DFT results

- ZrHfSi2 [P21/m]: PET-OMat-S (machine-learned potential) volume of the conventional unit cell 139.5 Å³, number of formula units Z 2
- Ga1 In1 O3 [Pnma]: MACE-MPA-0 (machine-learned potential) conventional cell volume 218.6 Å³, number of formula units Z 4
- NaO₃ (sodium ozonide) [P2₁]: PBEsol unit cell volume (Z = 2) 107.4 Å³, volume per atom 13.43 Å³
- Bi3 Hg2 K3 [Cmcm]: LDA cell volume (Z = 4) 1028 Å³
- tetragonal cerium niobate: SevenNet-l3i5 (machine-learned potential) volume of the unit cell (Z = 4) 335.0 Å³, volume per atom 13.96 Å³
- F6 Ga1 Nb1 [Fm3̄m]: HSE06 cell volume 754.4 Å³, number of atoms in the cell 32
- Ba1 Cs1 I6 Lu1 [P3̄1c]: PBE unit-cell volume 1033 Å³, number of atoms in the cell 18
- Lu3InO4F4 [P1]: PBEsol cell volume V 157.0 Å³, number of formula units Z 1
- C1 N1 Sn2 Zr4 [P3̄m1]: PBEsol unit cell volume (Z = 1) 137.8 Å³
- Fe3 Re5 [Cmmm]: LDA volume of the unit cell 202.6 Å³, number of formula units Z 2, volume per atom 12.66 Å³
- Ba7 Hf1 N6 [Pbcn]: r²SCAN+rVV10 cell volume V (56 atoms) 1277 Å³
- Y7B [R-3m]: r2SCAN volume of the unit cell (hexagonal axes, 48 atoms) 1401 Å³
- Ba3 Nb6 O26 Si4 [P31m]: PBE0 unit cell volume 551.5 Å³, number of atoms in the cell 39
- Fe3 Mn1 Ni3 Pt1 [Imm2]: PBEsol conventional cell volume (16 atoms) 183.8 Å³
- rutile CrO2 [P42/mnm]: PET-OMat-S (machine-learned potential) unit cell volume (Z = 2) 59.92 Å³, volume per atom 9.987 Å³
- In1 Ir1 Pd1 Sc1 [F4̄3m]: r2SCAN cell volume 272.0 Å³, number of formula units Z 4
- Mo1 Nb8 W2 [C2/m]: r2SCAN volume of the unit cell 381.0 Å³, number of formula units Z 2, volume per atom 17.32 Å³
- Ba2 Cd1 Sn2 Zn1 [C2/m]: MACE-MPA-0 (machine-learned potential) unit cell volume 807.5 Å³, number of formula units Z 4
- As3 Ga1 In2 [Imm2]: r2SCAN conventional cell volume 317.6 Å³, number of atoms in the cell 12
- ScIrSb [Pnma]: r2SCAN unit-cell volume (Z = 4) 232.7 Å³
- K2Se3 [Cmc21]: r²SCAN+rVV10 conventional cell volume (Z = 4) 597.0 Å³, volume per atom 29.85 Å³
- Cd1 O4 Y2 [Cmcm]: r2SCAN cell volume (28 atoms) 389.9 Å³
- BaTi4V6O24 [R-3]: r²SCAN+U unit cell volume (hexagonal axes) 1601 Å³, number of formula units Z 3
- Sc6Ge2AsSe3 [C2/m]: r2SCAN unit cell volume 498.2 Å³, number of formula units Z 2, volume per atom 20.76 Å³
- As1 Fr2 I6 Na1 [Fm3̄m]: r2SCAN cell volume 1750 Å³, number of formula units Z 4
- Ag3 Cd1 [Pnma]: PET-OMAD-S (machine-learned potential) unit cell volume 277.6 Å³, number of formula units Z 4
- C1 Si1 Sn1 [P3̄m1]: HSE06 unit cell volume 105.9 Å³, number of atoms in the cell 6
- Cd2GeSe4 [Ama2]: PBEsol (remark: doubtful: it relaxed to a cell whose proportions differ from the given one's by over 8%) cell volume V (28 atoms) 753.8 Å³, volume per atom 26.92 Å³
- Al5 Co1 [R3̄c]: PET-OMat-S (machine-learned potential) unit cell volume (hexagonal axes, 36 atoms) 524.0 Å³
- B2 Dy1 Ni2 [C2/c]: r2SCAN volume of the conventional unit cell (Z = 4) 238.8 Å³
- Cu5 Mg3 [C222]: LDA cell volume V (Z = 2) 213.3 Å³
- Mo1 Ru2 Zr3 [P4/mmm]: HSE06 unit cell volume (6 atoms) 104.9 Å³